First-principles data

When Cd₂SnS₄ (space group I-4) is calculated with r²SCAN+rVV10, the hole mass (in the ab plane) is 0.87 m_e and the hole mass (along c) is 1.0 m_e.

We ran r2SCAN on Ho₅In₃ (space group P6₃/mcm) and found that its states at the Fermi level is 1.15 per eV per atom.